1. Rb3Pt2Sc3S10 in Cm, start: r²SCAN: G0W0@r²SCAN lowest direct Eg^QP (G0W0 from r2SCAN) 2.73 eV, energy of the minimum direct gap above Eg in r²SCAN-based G₀W₀ 0.04 eV
2. Lu2OsCl2 in R-3m, no spin: r²SCAN+rVV10 formation energy from the elements -1.3 eV/atom